HSE06 run on monoclinic ZrO₂ (P2₁/c), Si dopant on a Zr site adjacent to a Ge dopant on a Zr site (remark: a level of Ge_Zr–Si_Zr may be missing) finished: binding energy (positive if they attract) (Ge_Zr(0) + Si_Zr(+1) → Ge_Zr–Si_Zr(+1)) = 0.55 eV, binding energy (positive if they attract) (Ge_Zr(0) + Si_Zr(0) → Ge_Zr–Si_Zr(0)) = 0.47 eV, binding energy (positive if they attract) (Ge_Zr(-2) + Si_Zr(0) → Ge_Zr–Si_Zr(-2)) = 0.63 eV
r²SCAN+rVV10 shifted to the HSE06 gap run on WTeSe (P-6m2) finished: calculated onset above band gap = 0.69 eV, onset of direct absorption at 10 per μm = 1.74 eV, direct absorption at 589 nm = 20 per μm, efficiency of an ideal solar cell 0.5 μm thick by direct absorption = 15.9 %
r2SCAN run on Cu₃PSe₂S₂ (Pmn2₁) finished: gap slope with pressure = 50.0 meV/GPa, calculated gap slope with log volume = -3.93 eV, calculated least direct gap slope with log volume = -3.93 eV, hydrostatic bulk modulus = 78.6 GPa
r2SCAN run on Cd6ZnSe3Te4 (P1) finished: lattice constant a = 4.466 Å, lattice constant b = 7.737 Å, lattice constant c = 13.36 Å
r²SCAN+rVV10 run on Pd₂ZrSe₃ (P2₁/m) finished: mean Bader basin volume (Pd) = 18.6 Å³, mean Bader basin volume (Zr) = 13.6 Å³, mean Bader basin volume (Se) = 26.7 Å³
r²SCAN+rVV10 with HSE06 band edges run on monolayer arsenene on Pd(111) (remark: the sheet didn't stay whole; this method failed a lab check: a barrier's change between two contacts, against spectra) finished: electron barrier = 1.00 eV, hole barrier = 1.10 eV
r²SCAN+rVV10 shifted to the HSE06 gap run on Y3In3USe8 (R-3m) finished: refractive index at long wavelengths = 2.70, electronic permittivity = 7.27, refractive index at 589 nm = 2.95, birefringence at long wavelengths = 0.071, birefringence at 589 nm = 0.098, onset of direct absorption at 1 per μm = 1.67 eV
r²SCAN+SOC run on monoclinic BaBiO₃ (C2/m) (remark: The undoped crystal's own electrons and holes change the coefficient by 10 μV/K or more up to 10¹⁸ per cm³ at 300 K, up to 10²⁰ at 600 K and up to 10²⁰ at 900 K, and the second set's often at heavier doping and lower temperature too. Those values, of which some even have their sign reversed, hang on the gap, and on giving electrons and holes the same relaxation time. r2SCAN usually makes a gap too narrow. HSE06 gives these bands a gap of 0.59 eV) finished: undoped Seebeck coefficient (third, 300 K) = -310 μV/K, undoped Seebeck coefficient (third, 600 K) = -154 μV/K, undoped Seebeck coefficient (third, 900 K) = -107 μV/K
r²SCAN+SOC run on ZrS₂ (P6₃mc), CB electrons (remark: The undoped crystal's own electrons and holes change the coefficient by 10 μV/K or more up to 10¹⁸ per cm³ at 900 K, and the second set's often at heavier doping and lower temperature too. Those values hang on the gap, and on giving electrons and holes the same relaxation time. r2SCAN usually makes a gap too narrow. HSE06 gives these bands a gap of 1.77 eV) finished: Seebeck coefficient at 600 K (doping 1e+18 per cm³) = -747 μV/K, Seebeck coefficient at 600 K (doping 1e+19 per cm³) = -549 μV/K, Seebeck coefficient at 600 K (doping 1e+20 per cm³) = -351 μV/K, Seebeck coefficient at 600 K (doping 1e+21 per cm³) = -158 μV/K
r²SCAN+rVV10 with HSE06 band edges run on Ba3Sr3Sb2N2 (P63/mmc), Sb vacancy, site 2a at 0 0 0, in the growth that favours it most (remark: further charges may be stable) finished: formation energy with Fermi level at valence band top (charge +3) = -0.54 eV, formation energy with Fermi level at valence band top (charge +2) = -1.12 eV, formation energy with Fermi level at valence band top (charge +1) = -0.49 eV, formation energy with Fermi level at valence band top (charge 0) = 0.85 eV
r²SCAN+U run on Cs₂RbMnO₄ (Imm2) finished: gap slope with pressure = 8.1 meV/GPa, calculated gap slope with log volume = -0.20 eV, calculated least direct gap slope with log volume = -0.05 eV, log moment slope with log volume = 0.07, hydrostatic bulk modulus = 24.7 GPa
r2SCAN run on Cr₃Si₄ (1 1 0) surface (I4/mmm), 8.5 Å thick finished: surface energy = 1.9 J/m2
r2SCAN run on Sm2OS2 (P21/c), at 600 K finished: frequency below which heat is carried (50%) = 44 cm-1, frequency below which heat is carried (90%) = 137 cm-1
HSE06 run on BaAl₂TiO₆ (R3), R3 ordering, 33% unlike pairs finished: energy relative to the R-3 order with 67% unlike pairs = 65.91 meV/atom
HSE06 run on Rb₂MgNp₂Se₆ (C2/m) finished: calculated least direct gap = 2.59 eV
TASK run on CsGdZnTe₃ (Cmcm), geometry from r2SCAN plus rVV10 nonlocal correlation finished: calculated band gap = 2.3 eV; vs measured: band gap = 2.12 eV (orthorhombic, approximate)
r²SCAN+rVV10 run on Ti₂O₃(01-12) with a BaAg₅(11-21) overlayer finished: work of separation = 1.16 J/m², shortest distance across = 2.58 Å, contact potential = 0.363 eV
r²SCAN+SOC run on Ge₅SeS₄ (C2/m), CB electrons (remark: The undoped crystal's own electrons and holes change the coefficient by 10 μV/K or more up to 10¹⁹ per cm³ at 300 K, up to 10¹⁹ at 600 K and up to 10²⁰ at 900 K, and the second set's often at heavier doping and lower temperature too. Those values, of which some even have their sign reversed, hang on the gap, and on giving electrons and holes the same relaxation time. r2SCAN usually makes a gap too narrow. HSE06 gives these bands a gap of 0.14 eV) finished: Seebeck coefficient at 900 K (doping 1e+18 per cm³) = 35 μV/K, Seebeck coefficient at 900 K (doping 1e+19 per cm³) = -5 μV/K, Seebeck coefficient at 900 K (doping 1e+20 per cm³) = -188 μV/K, Seebeck coefficient at 900 K (doping 1e+21 per cm³) = -119 μV/K
r2SCAN run on La₃Ni₇Pd₂ (R-3m) finished: mean Bader charge (La) = 1.29 e, mean Bader charge (Ni) = -0.40 e, mean Bader charge (Pd) = -0.55 e
PBE0 run on cubic ZnS finished: calculated band gap = 4.0 eV; vs measured: band gap = 3.6 eV (sphalerite)
r²SCAN+SOC run on IrAsSe (Pca2₁) finished: undoped Seebeck coefficient with scattering by density of states (900 K) = -696 μV/K
HSE06 run on Re₂STe₃ (P-3m1) finished: calculated band gap = 0.0 eV
r2SCAN run on RhPd3Cu2 (P4/mmm) finished: permittivity at 633 nm (ε1) = -14, permittivity at 633 nm (ε2) = 20
r²SCAN+U+rVV10 run on CH₁₀Cl₃MnNO₂ (P2₁/c) finished: gap slope with pressure = 87.0 meV/GPa, calculated gap slope with log volume = -1.68 eV, calculated least direct gap slope with log volume = -1.70 eV, log moment slope with log volume = 0.01, hydrostatic bulk modulus = 19.3 GPa